First-principles data

Q: What does r²SCAN shifted to the HSE06 gap give for F$_{6}$NaRb$_{2}$Tc (space group No. 139)?
A: The theoretical optical absorption onset relative to E$_{g}$ is 1.83 eV, the direct-transition absorption onset at α = 10 × 10⁴ cm⁻¹ is 8.29 eV, the absorption coefficient at 589 nm from direct transitions is 0.00 per μm and the ideal PCE at 0.5 μm absorber thickness (direct transitions only) is 0.0 %.

Task: estimate the r²SCAN+rVV10 shifted to the HSE06 gap result for Ba$_{5}$SrTe$_{6}$ (space group No. 12).
Answer: theoretical optical absorption onset relative to E$_{g}$ 0.42 eV, direct-transition absorption onset at α = 10 × 10⁴ cm⁻¹ 2.93 eV, absorption coefficient at 589 nm from direct transitions 0.00 per μm and ideal PCE at 0.5 μm absorber thickness (direct transitions only) 6.7 %

Q: What does r²SCAN+rVV10 shifted to the HSE06 gap give for Cs$_{2}$Cu$_{2}$PaSe$_{4}$ (space group No. 12)?
A: The theoretical optical absorption onset relative to E$_{g}$ is 0.36 eV, the direct-transition absorption onset at α = 10 × 10⁴ cm⁻¹ is 3.48 eV, the absorption coefficient at 589 nm from direct transitions is 0.67 per μm and the ideal PCE at 0.5 μm absorber thickness (direct transitions only) is 15.5 %.

Task: estimate the r²SCAN+rVV10 shifted to the HSE06 gap result for CuF$_{2}$Se$_{6}$ (space group No. 2).
Answer: theoretical optical absorption onset relative to E$_{g}$ 0.15 eV, direct-transition absorption onset at α = 10 × 10⁴ cm⁻¹ 1.92 eV, absorption coefficient at 589 nm from direct transitions 11 per μm and ideal PCE at 0.5 μm absorber thickness (direct transitions only) 25.1 %